When TaW7 in P4/mmm is calculated with r²SCAN, the unit cell volume is 128.6 Å³ and the number of atoms in the cell is 8. We ran DFT-LDA on antiperovskite CdCNi3 in Pm-3m and found that its unit cell volume is 53.87 Å³ and its number of atoms in the cell is 5. We ran r²SCAN on VFeCo3B5 in P21/m and found that its unit cell volume is 159.0 Å³ and its number of atoms in the cell is 20. When KScSn2O6 in P4/mmm is calculated with r²SCAN, the unit cell volume is 127.2 Å³ and the number of atoms in the cell is 10. When PF3 in I-43d is calculated with HSE06+D3, the unit cell volume is 1222 Å³ and the number of formula units Z is 16. When Ga2BAs3 in Cmc21 is calculated with r²SCAN, the unit cell volume is 462.5 Å³, the number of atoms in the cell is 24 and the volume per atom is 19.27 Å³. We ran vdW-DF3-opt2 on Ga(NH2)F2 in Pnma and found that its unit cell volume (24 atoms) is 238.1 Å³. When TaP in P-6m2 is calculated with r²SCAN, the unit cell volume (Z = 1) is 31.56 Å³.